Compound; Symmetry; Theory; Remark; Result
Cu2FeSnSe4; I-42m; GGA-PBEsol; -; "cell volume 355.5 Å³; number of atoms in the cell 16"
Cu22BeAl4; F-43m; r²SCAN; -; "unit cell volume 1273 Å³; number of atoms in the cell 108"
Hf3TiFe8; R3m; r²SCAN; -; "conventional cell volume (hexagonal axes) 510.8 Å³; number of formula units Z 3"
NiAuSn2Bi4; P21/m; r2SCAN+rVV10; -; "unit cell volume 2206 Å³; number of formula units Z 10"
Nb2Cr6Sn; Immm; PET-OMat-S (machine-learned potential); -; conventional cell volume (Z = 2) 253.5 Å³
AlC2P; Pmc21; r²SCAN; -; unit-cell volume (Z = 2) 84.08 Å³
NaBO2; R-3c; PBE0; -; "unit cell volume (hexagonal axes) 792.7 Å³; number of formula units Z 18"
pyrochlore Mn2In2O7; -; r²SCAN; -; unit cell volume (Z = 8) 917.8 Å³
MoSTe; R3m; PBE+D3(BJ); -; unit-cell volume (hexagonal axes, 9 atoms) 183.4 Å³
ScNi2B2C; I4/mmm; GGA-PBEsol; -; "unit cell volume (12 atoms) 118.5 Å³; volume per atom 9.872 Å³"
ordered Ga1.5Al0.5NSb; R3m; SevenNet-0 (machine-learned potential); doubtful: it relaxed to a cell whose proportions differ from the given one's by over 8%; unit cell volume (hexagonal axes, 24 atoms) 432.6 Å³
SrInGaSnO6; R3; MACE-MPA-0 (machine-learned potential); -; unit cell volume (hexagonal axes, 30 atoms) 393.7 Å³